Computed values

crystal; space group; case; method; result
Hf4S5SeTe2; Pm; sheet, 1 layer; HSE06+D3; cleavage energy 0.22 J/m²
BaCa₂Ga₂; #12; -; r²SCAN; "plasma frequency 2.05 eV; rms Fermi velocity 2.75 ×10⁵ m/s; resistivity times mean free path 34.7 ×10⁻¹⁶ Ω m²; lowest plasma frequency 1.85 eV; highest plasma frequency 2.15 eV; resistivity times mean free path along best axis 30.3 ×10⁻¹⁶ Ω m²"
C₁₀H₁₀S₈; #2; -; r2SCAN+rVV10 shifted to the HSE06 gap; "theoretical onset above band gap 0.05 eV; onset of direct absorption at 10 per μm 3.05 eV; direct absorption at 589 nm 0.00 per μm; efficiency of an ideal solar cell 0.5 μm thick by direct absorption 8.6 %"
(331)-oriented TaV₃ surface; #225; -; PBEsol; work function 4.23 eV
(111)-oriented L21 Co₂TiSi surface; -; a half layer of Ti termination above Co; r²SCAN; outer atoms move out from slab middle (Ti) -0.11 Å
monoclinic Cu₂SiS₃; -; Hg_Si defect; r2SCAN, against HSE06's band edges; "defect's acceptor level, above the valence-band top 0.21 eV; defect's deepest level, from the nearer band edge 0.60 eV"
SrSbAs; #156; -; r²SCAN; "density 5.219 g/cm³; mean distance to the nearest neighbour 3.004 Å; lattice constant a 4.796 Å; lattice constant c 4.541 Å; mean distance from the Sr site to its 12 nearest neighbours 3.586 Å"
Sr₂Ag₂In; #12; -; r²SCAN; "states at the Fermi level per eV per atom of its element (Sr 4d) 0.66; states at the Fermi level per eV per atom of its element (Ag 4d) 0.047; states at the Fermi level per eV per atom of its element (In 5s) 0.048; states at the Fermi level per eV per atom of its element (In 5p) 1.05"